Compound, Space group, System, Method, Remark, Result, measured
orthorhombic Pt3B, Imm2, -, r²SCAN, -, η_Q(B) 0.87; abs(C_Q) for B 0.320 MHz; frequency of the uppermost B NQR line 0.179 MHz, -
tetragonal BeZn4S5, I-4m2, -1.2% biaxial strain in the (001) plane, r²SCAN, -, "lowest optical-branch frequency at the BZ center (negative for an imaginary mode) 72.15 cm-1; mean electronic dielectric constant ε_∞ 5.353; n_avg (long-wavelength limit, mean over directions) 2.314; birefringence Δn (n_e − n_o) 0.034", -
monoclinic CaLa2RuO6, P2_1/c, -, r²SCAN, -, distance between the nearest ruthenium and oxygen atoms 1.99 Å; distance between the nearest calcium and oxygen atoms 2.27 Å; distance between the nearest lanthanum and oxygen atoms 2.39 Å, -
tetragonal Sc2ZnAl2, P4/mbm, -, r²SCAN, -, "absorption cross section per particle volume (C_abs/V) for a small sphere immersed in water, 400 to 700 nm 16 μm²/μm³; absorption cross section per particle volume (C_abs/V) for a small sphere immersed in water, 700 to 1350 nm 5.2 μm²/μm³", -
orthorhombic CsRb3OBr2, Immm, -, PBE0-1/3, doubtful: it includes the strain energy of another functional's geometry, enthalpy of mixing ΔH_mix from the I4/mmm end members Rb4OBr2 and Cs4OBr2 19.76 meV/atom, -
monoclinic CsAgCuCl4, P2_1/m, -, HSE06, -, maximum absolute local magnetic moment on Cu (atomic-sphere integration) 0.66 μ_B, -
BaSrCa5, C2/c, -, r²SCAN, -, energy above the ground-state hull 70 meV/atom; cohesive energy E_c 1.97 eV/atom; mass density 2.07 g/cm3, -
Sc2Ti3N4, P-3m1, -, r2SCAN+rVV10, doubtful, average DOS within approximately ±0.2 eV of the Fermi level 0.385 states/eV per atom, -
orthorhombic ThRuAl, Pnma, -, r²SCAN, -, Al 3p orbital occupancy per atom 1.9; band center ε_3p − E_F of occupied Al states -2.81 eV, -
cubic ScGaF6, Fm-3m, -, r²SCAN, -, B/G 2.17; longitudinal sound velocity 7.49 km/s; transverse sound velocity 4.00 km/s; average speed of sound 4.47 km/s; T_Debye 543 K; minimum lattice thermal conductivity 1.4 W/mK, -
AgCoO2, P63/mmc, "Cd on Ag's site, site 2a at 0 0 0, in the growth that favours it most", r2SCAN with HSE06 band edges, further charges may be stable, "E_f(q = +1, E_F = E_VBM) -0.58 eV; E_f(q = -1, E_F = E_VBM) 4.89 eV", -
Al5As3Se3, Pmm2, -, r²SCAN, -, calculated band gap 1.67 eV, -
pseudowollastonite-type barium germanate, -, -, r²SCAN, -, ε_∞ 2.91; lattice contribution to the permittivity ε_latt 5.37; refractive index 1.70; optical anisotropy Δn 0.061; normal-incidence reflectivity from ε_∞ 0.068; α_el 8.48 Å³ per formula unit, "BaGeO3 (hexagonal): refractive index = 1.726 (at 589 nm, greatest principal value)"
tetragonal TaNbNiPt, P4mm, -, r²SCAN, -, reflectivity at 450 nm 57 %; reflectivity at 550 nm 57 %; reflectivity at 633 nm 56 %; reflectivity at 650 nm 56 %, -
trigonal BaInAlGe2, P3m1, -, r2SCAN+SOC, -, E_form -0.43 eV/atom, -
hexagonal BaPdO3, P6_3mc, -, HSE06, -, mean atomic volume 15.1 A^3/atom, -
orthorhombic BaNiZn, Pnma, -, r²SCAN, -, ρλ along the worst axis 50.8 ×10⁻¹⁶ Ω m², -
tetragonal HfWAg, P4/nmm, -, PET-OMAD-S (machine-learned potential), -, compression modulus 163 GPa, -
rhombohedral cesium gadolinium sulfate (CsGd(SO4)2), R32, -, r²SCAN, -, site-projected magnetic moment of Gd 6.87 μ_B, -
C8H15ClN4O3, P-1, -, r2SCAN+rVV10 shifted to the HSE06 gap, -, direct absorption onset at α = 1 μm⁻¹ 3.35 eV; calculated E_onset − E_g 0.08 eV; direct absorption onset at α = 10 μm⁻¹ 3.35 eV; direct absorption coefficient at 589 nm 0.00 per μm; ideal solar conversion efficiency of a 0.5 micron thick PV cell without phonon-assisted absorption 1.9 %, -
rhombohedral Li2SiTeO6, R3, -, r²SCAN, -, magnetic moment per atom 0.00 μB/atom, -
orthorhombic NpSeBr, Pmmn, -, r2SCAN+rVV10, -, energy above the ground-state hull 63 meV/atom; cohesive energy E_c 4.88 eV/atom; mass density 6.73 g/cm3; heat of formation with spin-orbit effects included -1.775 eV/atom, -
trigonal ZnVAsO6, P-31c, electrons, HSE06+SOC, -, "Seebeck coefficient (1e+18 cm⁻³ doping, 900 K) -752 μV K⁻¹; Seebeck coefficient (1e+19 cm⁻³ doping, 900 K) -554 μV K⁻¹; Seebeck coefficient (1e+20 cm⁻³ doping, 900 K) -359 μV K⁻¹; Seebeck coefficient (1e+21 cm⁻³ doping, 900 K) -186 μV K⁻¹", -
orthorhombic barium metaniobate (BaNb2O6), Pmma, holes, HSE06+SOC, -, highest power factor normalised by the relaxation time at 300 K 18 ×10¹⁰ W/(m K² s); highest power factor normalised by the relaxation time at 600 K 31 ×10¹⁰ W/(m K² s); highest power factor normalised by the relaxation time at 900 K 41 ×10¹⁰ W/(m K² s), -
ilmenite-type TiSnO3, R-3, "In on Sn's site, in the growth that favours it most", r2SCAN+rVV10 with HSE06 band edges, further charges may be stable, formation energy with the Fermi level at midgap 0.34 eV, -
triclinic TlNpSn2Cl8, P-1, -, r2SCAN+rVV10 shifted to the HSE06 gap, -, refractive index at 589 nm in a direction 32° from the a axis 1.94; refractive index at 589 nm in a direction 41° from the b axis 1.97; n(589 nm) at 24° from c 2.02, -
tetragonal TiRhPdIn, I-4m2, -, r²SCAN, -, interband part of Im ε(ω) at a photon energy of 0.5 eV 49; interband part of Im ε(ω) at a photon energy of 0.75 eV 36; interband part of Im ε(ω) at a photon energy of 1 eV 31; interband part of Im ε(ω) at a photon energy of 1.25 eV 27; interband part of Im ε(ω) at a photon energy of 1.5 eV 24; interband part of Im ε(ω) at a photon energy of 2 eV 24, -
tetragonal Y2CoNiB2N2, P-4m2, "Mn_Co, 1 in 4", PBEsol+DMFT, -, largest long-lived d-shell local moment in the paramagnetic state 0.354 μ_B; maximum short-time (τ = 0) d-shell moment 2.012 μ_B, -
monoclinic SrTeS2, C2/c, -, HSE06+SOC, -, "Seebeck coefficient along the maximum-conductivity direction at zero doping and T = 900 K -580 μV K⁻¹; intrinsic S at T = 900 K along the principal axis with the second-largest σ -610 μV K⁻¹; S (undoped, third-best conducting axis, 900 K) -470 μV K⁻¹", -
monoclinic Ba3LaPa2N6, C2/m, -, r²SCAN, -, calculated band gap 0.00 eV, -
orthorhombic LaRe2Si2, Imma, -, r²SCAN, -, C44 113 GPa; C55 96.2 GPa; C66 124 GPa, -
tetragonal Na2HgO2, I4/mmm, holes, HSE06+SOC, -, "Seebeck coefficient (1e+18 cm⁻³ doping, 600 K) 831 μV K⁻¹; Seebeck coefficient (1e+19 cm⁻³ doping, 600 K) 633 μV K⁻¹; Seebeck coefficient (1e+20 cm⁻³ doping, 600 K) 436 μV K⁻¹; Seebeck coefficient (1e+21 cm⁻³ doping, 600 K) 243 μV K⁻¹", -